Crystal, Symmetry, Functional, Result
triclinic Cu3Nb2N3S, "P1, #1", r²SCAN+rVV10, unit cell volume 858.2 Å³; number of atoms in the cell 72; volume per atom 11.92 Å³
Ir2Cu2S5O, P1, SevenNet-l3i5 (machine-learned potential), volume of the unit cell (10 atoms) 167.1 Å³